First-principles data

| Formula | Symmetry | Case | Theory | Result |
|---|---|---|---|---|
| SnCu2Sb | P-6m2 | - | PBEsol | bulk modulus B 94 GPa |
| Sn$_2$La$_2$O$_7$ pyrochlore | - | - | LDA | net magnetization 0.00 μB per atom |
| Tl$_3$O$_2$ | P$\bar{3}$m1, #164 | wavelength: 633, thickness: 10 | r²SCAN, from the optical spectrum | intraband plasma frequency 3.12 eV |
| TaLi$_6$KO$_6$ | R$\bar{3}$m, #166 | - | r²SCAN, of the electrons alone, at long wavelengths | RI 1.786; birefringence 0.030 |
| CdC$_2$O$_4$ | P2$_1$/c, #14 | - | r²SCAN+D4 | formation energy -1.30 eV per atom |
| Sc$_2$Te$_3$ | Immm, #71 | - | r²SCAN+rVV10 | frequency of the softest optical mode at the Brillouin-zone center 56 1/cm; highest Γ-point phonon frequency including LO–TO splitting 256 1/cm |
| HgRb$_2$F$_4$ | P4/mmm, #123 | - | HSE06 | net magnetization 0.00 μB per atom |
| TiAs$_2$ | Pnnm, #58 | - | r2SCAN | mass density 6.36 g/cm³; ΔE vs. competing phases 11 meV atom⁻¹; energy of cohesion 4.17 eV per atom; DOS at the Fermi level 0.18 per eV per atom |